GeSe2 (germanium(IV) selenide) (space group No. 43)
functional: DFT (PBEsol)
volume of the unit cell: 644.7 Å³
number of atoms in the cell: 24

C16H28N2O4 (space group No. 2)
functional: r2SCAN+rVV10
volume of the unit cell (Z = 1): 400.0 Å³